Mg3MoN4 (No. 31), Mo_Mg, 4b site (0.25, 0.33, 0.5)
functional: r2SCAN with HSE06 band edges
emission FWHM at 300 K for hole capture in charge state +1: 0.54 eV

Ir5Sc3Si2 (No. 127)
functional: r2SCAN meta-GGA
average Bader volume per Sc atom: 9.9 Å3
average Bader volume per Ir atom: 22.2 Å3
average Bader volume per Si atom: 8.2 Å3

Bi2MgTe4 (No. 166), shear strain of +2.4% between the [0001] and [1-100] directions
functional: GFN1-xTB (tight binding)
remark: without LO-TO splitting
highest Γ-point phonon frequency: 261 cm⁻¹

CsSnF3 (Pnma), (010) surface, 6.8 Å film
functional: GGA-PBEsol
surface ionization potential (IP): 4.49 eV